When a randomly mixed alloy of Ni0.667Mn2.333V2O8 (Cmce) is calculated with DFT-HSE06, the calculated bandgap energy is 2.90 eV. We ran DFT-HSE06 on a barium-on-bismuth antisite (Ba_Bi) in BaBiBS4 (C2/m) and found that its charge-state transition level (+/-) referenced to the VBM is 1.07 eV and its charge-state transition level (+/-) under the CBM is 1.71 eV. When a neutral Sr vacancy in SrPd (Cmcm) (Sr-rich) is calculated with DFT-r2SCAN, the unrelaxed E_form is 3.41 eV and the total magnetic moment change ΔM is 0.0 Bohr magnetons. When Ba2Zn5In (Cmcm) is calculated with DFT-r2SCAN, the wavelength of the reflectance dip is 460 nm and the reflectance at the dip minimum is 47 %. When Cs2CaCrBr6 (C2/m) is calculated with DFT-HSE06, the calculated minimum direct band gap is 2.96 eV. When a silicon substitutional on phosphorus (Si_P) in ThRu4P12 (Im-3) (substituted fraction x = 1/24) is calculated with DFT-HSE06, the calculated largest spacing between adjacent energy levels near the Fermi level is 0.214 eV and the calculated highest occupied to lowest unoccupied eigenvalue gap is 0.000 eV. We ran DFT-r2SCAN on CoCuAs (P4/nmm) and found that its magnetization is 0.17 T and its spin polarization of the density of states at the Fermi level is 47 %. When a (001)-oriented surface of RhCo4 (I4/mmm) (8.7 Å thick film) is calculated with PBEsol+SOC, the density of states N(E) averaged over approximately EF ± 0.2 eV is 1.297 states/eV per atom, the highest spin magnetic moment among all atomic sites is 1.852 Bohr magnetons and the maximum absolute local orbital moment is 0.091 Bohr magnetons.